{"formula": "TcAuAl2", "sg": "P4/mmm", "xc": "r²SCAN", "interband contribution to ε2 at 3 eV": 10, "interband contribution to ε2 at 5 eV": 10}